When CaIn₅ [Immm] is calculated with r2SCAN meta-GGA, the atomization energy per atom is 2.62 eV atom⁻¹, the DOS(EF) is 0.42 per eV per atom, the unrenormalized Sommerfeld coefficient γ0 is 6.00 mJ/(mol K²) and the theoretical density is 6.51 g/cm³.